Computed values

| Compound | Symmetry | Method | Remark | Result |
|---|---|---|---|---|
| YGaPo2 | R-3m | r²SCAN+rVV10 | - | E_hull 94 meV per atom; E_coh 3.88 eV atom⁻¹; ρ_calc 7.31 g/cm³; formation energy with SOC -0.710 eV atom⁻¹ |
| WCoBaO6 | C2 | r²SCAN+U | - | E_hull 121 meV per atom; ρ_calc 6.16 g/cm³ |
| C8H24FeGe4N2S10 | I-4 | r²SCAN+rVV10 | - | E_hull 60 meV per atom; E_coh 3.92 eV atom⁻¹; ρ_calc 2.18 g/cm³ |
| C12H14N4NiO6 | P-1 | r²SCAN+rVV10 | - | E_hull 168 meV per atom; E_coh 4.92 eV atom⁻¹; ρ_calc 1.82 g/cm³ |
| LiSrN | P42/mmc | DFT (r2SCAN) | - | E_hull 0.0 meV per atom; E_coh 3.33 eV atom⁻¹; ρ_calc 3.34 g/cm³ |
| VCdCsCl6 | C2 | r²SCAN+U+rVV10 | - | E_hull 46 meV per atom; ρ_calc 2.98 g/cm³ |
| Ti4Sr3BaO12 | P4/mmm | DFT (r2SCAN) | - | E_hull 4 meV per atom; E_coh 6.45 eV atom⁻¹; ρ_calc 5.36 g/cm³ |
| C13H23ClO | P21 | r²SCAN+rVV10 | - | E_hull 74 meV per atom; E_coh 4.38 eV atom⁻¹; ρ_calc 1.28 g/cm³ |
| ScTaCo2Sb2 | Pmn21 | DFT (r2SCAN) | - | E_hull 10 meV per atom; E_coh 5.01 eV atom⁻¹; ρ_calc 9.15 g/cm³; formation energy with SOC -0.581 eV atom⁻¹ |
| Cs3SbO4 | Pnma | r²SCAN+rVV10 | - | E_hull 0.0 meV per atom; E_coh 3.84 eV atom⁻¹; ρ_calc 4.89 g/cm³; formation energy with SOC -1.766 eV atom⁻¹ |
| Sn2Hg2RbCs3 | Pm | DFT (r2SCAN) | - | E_hull 1 meV per atom; E_coh 1.62 eV atom⁻¹; ρ_calc 5.12 g/cm³; formation energy with SOC -0.362 eV atom⁻¹ |
| Y2SmPmN4 | P2/m | DFT (r2SCAN) | 4f levels left out | E_hull 12 meV per atom; ρ_calc 7.08 g/cm³ |